Simulation summary

Sr2Cu2CoO2S2 in #139 was studied in r²SCAN, where its heat capacity at constant volume (50 K) equals 63.9 J/(mol K), its heat capacity at constant volume (100 K) equals 129.6 J/(mol K), its heat capacity at constant volume (200 K) equals 184.5 J/(mol K), its heat capacity at constant volume (298 K) equals 203.4 J/(mol K), its heat capacity at constant volume (600 K) equals 218.7 J/(mol K) and its heat capacity at constant volume (1000 K) equals 222.3 J/(mol K).
Y3Cu in #123 was studied in r²SCAN, where its energy above the convex hull equals 59 meV atom⁻¹, its E_coh equals 4.13 eV per atom, its DOS at EF equals 0.92 per eV per atom, its bare Sommerfeld coefficient equals 8.72 mJ/(mol K²) and its mass per unit volume equals 5.02 g/cm³.